Simulation summary

At the r²SCAN level, CaB5O7F3 in Cmc2_1 shows an isochoric specific heat capacity (298 K) of 0.828 J/(g K).
According to r2SCAN+rVV10, SnGeOF2 in C2/m has an isochoric specific heat capacity (298 K) of 0.443 J/(g K).